Task: estimate the r²SCAN+rVV10 result for Sn3Cu2SiN4 in P-1.
Answer: net spin moment 0.00 Bohr magnetons per atom

Task: estimate the r2SCAN result for ULaN2 in R-3m.
Answer: net spin moment 0.00 Bohr magnetons per atom